First-principles data

r2SCAN run on Gd3ScO6 (space group Ia-3) finished: cell volume = 1179 Å³, number of atoms in the cell = 80, volume per atom = 14.74 Å³
r2SCAN run on Sc2In2As3F3 (space group C2) finished: cell volume = 439.0 Å³, number of formula units Z = 2
r2SCAN run on Ca4Ni3C5 (space group C2/m) finished: cell volume = 372.2 Å³, number of atoms in the cell = 24, volume per atom = 15.51 Å³
r2SCAN run on SnPbSSe (space group R3m) finished: cell volume (hexagonal axes) = 323.9 Å³, number of formula units Z = 3
PET-OMAD-S (machine-learned potential) run on orthorhombic ruthenium diboride finished: cell volume (Z = 2) = 53.01 Å³
r2SCAN run on AgGa9Al2 (space group C2/m) finished: cell volume = 431.0 Å³, number of formula units Z = 2
HSE06 run on SrRuTeO6 (space group P312) finished: cell volume = 126.9 Å³, number of atoms in the cell = 9
r2SCAN run on Hg2NiWO6 (space group P1) finished: cell volume = 297.4 Å³, number of formula units Z = 2, volume per atom = 14.87 Å³
r2SCAN run on BaVO3 (space group Cmmm) finished: cell volume (Z = 2) = 120.7 Å³, volume per atom = 12.07 Å³
r2SCAN+rVV10 run on In2TeO6 (space group P312) finished: cell volume = 110.0 Å³, number of formula units Z = 1, volume per atom = 12.22 Å³
PBEsol run on MgZnO2 (space group R-3m) finished: cell volume (hexagonal axes) = 114.5 Å³, number of formula units Z = 3, volume per atom = 9.540 Å³
GFN1-xTB (tight binding) run on In2PAs (space group P-6m2) (remark: doubtful: it relaxed to a cell whose proportions differ from the given one's by over 8%) finished: cell volume = 79.69 Å³, number of atoms in the cell = 4, volume per atom = 19.92 Å³
r2SCAN+D4 run on cadmium bromide (CdBr2) (space group R-3m) finished: cell volume (hexagonal axes) = 527.4 Å³, number of atoms in the cell = 18, volume per atom = 29.30 Å³
r2SCAN run on Sr2Ni3Se2 (space group R-3m) finished: cell volume (hexagonal axes, 21 atoms) = 442.7 Å³
r2SCAN run on ZnBe5N4 (space group P3m1) finished: cell volume (Z = 1) = 74.70 Å³, volume per atom = 7.470 Å³
r2SCAN+D3(BJ)-ATM run on strontium orthogermanate (Sr2GeO4) (space group Fddd) finished: cell volume (Z = 8) = 890.1 Å³
r2SCAN run on fluorite-type silica finished: cell volume = 93.04 Å³, number of formula units Z = 4
r2SCAN run on L12 PuPt3 finished: cell volume = 70.88 Å³, number of atoms in the cell = 4
LDA run on Ti2NiAl8 (space group P4/mmm) finished: cell volume (11 atoms) = 163.1 Å³
PET-OMat-S (machine-learned potential) run on HfSiS (space group P4/nmm) finished: cell volume = 100.3 Å³, number of atoms in the cell = 6
r2SCAN run on cubic europium(II) fluoride finished: cell volume = 195.8 Å³, number of formula units Z = 4
HSE06 run on B2 lead(II) sulfide finished: cell volume (2 atoms) = 47.63 Å³, volume per atom = 23.82 Å³
r2SCAN run on MoFe3B2 (space group Fmm2) finished: cell volume = 240.0 Å³, number of atoms in the cell = 24
r2SCAN+U run on SnW12Mo11O48 (space group Cmmm) finished: cell volume (Z = 2) = 1698 Å³, volume per atom = 11.79 Å³